{"formula": "monoclinic Ta1 Te3 V1", "sg": "C2/m, #12", "xc": "r2SCAN+rVV10", "convex hull distance ΔE_hull [meV/atom]": 91, "E_coh [eV/atom]": 4.58, "DOS at the Fermi level [per eV per atom]": 0.13, "bare Sommerfeld coefficient [mJ/(mol K²)]": 1.50, "crystallographic density D_x [g/cm³]": 7.92, "ΔH_f (incl. SOC) [eV/atom]": -0.414}
{"formula": "tetragonal Au4 Cu1 Zn5", "sg": "P4/mmm, #123", "xc": "r2SCAN", "convex hull distance ΔE_hull [meV/atom]": 15, "E_coh [eV/atom]": 2.69, "DOS at the Fermi level [per eV per atom]": 0.23, "bare Sommerfeld coefficient [mJ/(mol K²)]": 5.4, "crystallographic density D_x [g/cm³]": 13.05, "ΔH_f (incl. SOC) [eV/atom]": -0.200}
{"formula": "monoclinic Al4 Li9", "sg": "C2/m, #12", "xc": "r2SCAN", "convex hull distance ΔE_hull [meV/atom]": 0.0, "E_coh [eV/atom]": 2.35, "DOS at the Fermi level [per eV per atom]": 0.21, "bare Sommerfeld coefficient [mJ/(mol K²)]": 6.6, "crystallographic density D_x [g/cm³]": 1.30}
{"formula": "tetragonal Al2 Co1 Cu1 Pt2 Ti2", "sg": "P-4m2, #115", "xc": "r2SCAN", "convex hull distance ΔE_hull [meV/atom]": 0.0, "E_coh [eV/atom]": 5.39, "DOS at the Fermi level [per eV per atom]": 0.23, "bare Sommerfeld coefficient [mJ/(mol K²)]": 4.32, "crystallographic density D_x [g/cm³]": 9.73, "ΔH_f (incl. SOC) [eV/atom]": -0.818}
{"formula": "orthorhombic Au2 Bi1 Sb1", "sg": "Pmmn, #59", "xc": "r2SCAN+rVV10", "convex hull distance ΔE_hull [meV/atom]": 29, "E_coh [eV/atom]": 3.24, "DOS at the Fermi level [per eV per atom]": 0.40, "bare Sommerfeld coefficient [mJ/(mol K²)]": 3.80, "crystallographic density D_x [g/cm³]": 12.42, "ΔH_f (incl. SOC) [eV/atom]": 0.023}
{"formula": "triclinic Cl8 Cu2 Ir1", "sg": "P-1, #2", "xc": "r2SCAN+rVV10", "convex hull distance ΔE_hull [meV/atom]": 12, "E_coh [eV/atom]": 3.12, "DOS at the Fermi level [per eV per atom]": 0.43, "bare Sommerfeld coefficient [mJ/(mol K²)]": 11.0, "crystallographic density D_x [g/cm³]": 4.17, "ΔH_f (incl. SOC) [eV/atom]": -0.734}
{"formula": "Sr2Ca6Mn7FeO24", "sg": "Amm2", "xc": "r2SCAN+U", "convex hull distance ΔE_hull [meV/atom]": 60, "DOS at the Fermi level [per eV per atom]": 0.08, "bare Sommerfeld coefficient [mJ/(mol K²)]": 7.2, "crystallographic density D_x [g/cm³]": 4.86}
{"formula": "orthorhombic Fe2 Ir1 Pt2", "sg": "Immm, #71", "xc": "r2SCAN", "convex hull distance ΔE_hull [meV/atom]": 56, "E_coh [eV/atom]": 5.78, "DOS at the Fermi level [per eV per atom]": 0.59, "bare Sommerfeld coefficient [mJ/(mol K²)]": 6.95, "crystallographic density D_x [g/cm³]": 16.41, "ΔH_f (incl. SOC) [eV/atom]": -0.207}